1. ZrSn2O6 (P4_2/mnm): a fit to the RPA's screening (on r²SCAN's bands) inverse range of the screening 1.42 Å⁻¹
2. Na5GaGe2 (P2_1/m): a fit to the RPA's screening (on r²SCAN's bands) inverse range of the screening 0.97 Å⁻¹
3. chalcopyrite BeSiAs2 (I-42d): a fit to the RPA's screening (on r²SCAN's bands) inverse range of the screening 1.24 Å⁻¹